When chalcopyrite MgSiAs2 is calculated with DFT (r2SCAN), the mean Bader basin volume (Mg) is 7.2 Å³, the mean Bader basin volume (Si) is 13.4 Å³ and the mean Bader basin volume (As) is 36.5 Å³.